Computed values

| Crystal | Space group | System | Method | Result |
|---|---|---|---|---|
| Mg-Mo-Ru compound Mg$_{2}$MoRu | P4mm | - | r²SCAN | resistivity times mean free path along worst axis 91.3 ×10⁻¹⁶ Ω m² |
| zircon-type YAsO$_{4}$ | - | nitrogen substituting for oxygen, optimal growth conditions for forming the defect | r2SCAN with HSE06 band edges | formation energy with Fermi level in mid gap 3.38 eV |
| magnesium zinc oxide (Mg$_{7}$ZnO$_{8}$) | Cm | - | HISS | calculated widest gap near the Fermi level 5.588 eV; calculated gap between filled and empty levels 5.588 eV |
| Ta4OsSb4 | I4/m | - | r2SCAN+rVV10 | density 12.15 g/cm³; energy above competing phases 135 meV/atom; cohesive energy 6.03 eV/atom; states at Fermi level 0.37 per eV per atom |
| copper indium titanium sulfide (CuInTiS$_{4}$) | Imma | - | HSE | calculated least direct gap 0.58 eV; calculated band gap with spin-orbit coupling 0.58 eV; calculated least direct gap with spin-orbit coupling 0.58 eV |
| sodium yttrium iron carbide (NaYFe$_{2}$C$_{4}$) | Amm2 | double counting: fixed, bands: r2scan, kelvin: 600 | r2SCAN+DMFT at 600 K with a fixed double counting | magnetic ions' share of the states at the poorer edge of the gap by DMFT, taken as 0 if there is no gap or a wide band sets it 0.00 % |
| Sc-Pd-Pt compound Sc$_{4}$Pd$_{2}$Pt$_{3}$ | C2/m | - | r²SCAN | mean Bader basin volume (Sc) 10.2 Å³; mean Bader basin volume (Pd) 20.8 Å³; mean Bader basin volume (Pt) 24.5 Å³ |
| Ba$_{2}$GeTe$_{2}$F$_{2}$ | P$\bar{4}$m2 | - | LC-ωPBE | volume 29.1 Å³ per atom |
| Ti-W-Cu compound TiWCu | P4/nmm | (110) in-plane biaxial strain of +2.4% | PET-MAD-S 1.6 (machine-learned potential) | volume 15.0 Å³ per atom |
| ZnGaGeN$_{3}$ | Pna2$_{1}$ | - | r²SCAN | volume 11.3 Å³ per atom |
| Eu2Ti2O7 | Fd-3m | - | HSE | calculated band gap 3.14 eV |
| Cu-Co-Pt-Ni compound Cu$_{2}$Co$_{2}$PtNi | P4/mmm | - | r²SCAN | density of states within about 0.2 eV of the Fermi level 0.709 states/eV per atom; spin polarisation near the Fermi level -50.87 %; largest spin moment on one atom 2.046 μB |